Cu3 O4 Sr1 [#223] by r²SCAN+U (remark: not an altermagnet) -> degree of spin polarisation of a current flowing in the best direction 0.00 %, maximum altermagnetic spin splitting 0.00 eV, average altermagnetic spin splitting 0.000 eV